DFT results

Hf5Co in #65 / HSE12 / DOS within ~0.2 eV of EF 0.506 states/eV per atom
Sr3Cr2MoO9 in P-3m1 / r2SCAN+U / distance to the convex hull 0.0 meV/atom / crystal density 5.66 g/cm^3
Na2Sn2O3 in #199 / r2SCAN+rVV10 / cell volume per atom 16.1 Å3/atom
ordered Hf0.8Ti0.2N in #166, neutral N vacancy, N-rich / DFT-r2SCAN / formation energy E_f 3.22 eV
Cr2Te3 in P-31c / DFT-r2SCAN / shear elastic modulus 28.8 GPa / Young's modulus 71.2 GPa / Poisson's ratio (μ) 0.23 / crystal density 6.28 g/cm^3 / B 44.0 GPa / universal anisotropy factor AU 0.30; vs measured: density = 7 g/cm³
ZnV2O4 in #1 / r2SCAN+U / C44 59.1 GPa / C55 58.0 GPa / C66 71.1 GPa / C14 14.7 GPa / C15 1.1 GPa / C16 -0.7 GPa
C13H28N2O13 in #1 / r2SCAN + SOC / r²SCAN energy gap with spin-orbit interaction 5.75 eV
hexagonal MoTe2(0001) covered by orthorhombic SrCaGe(001) / r2SCAN+rVV10 with HSE06 band edges / valence band step from the substrate to the film 0.824 eV / conduction band step from the substrate to the film 0.472 eV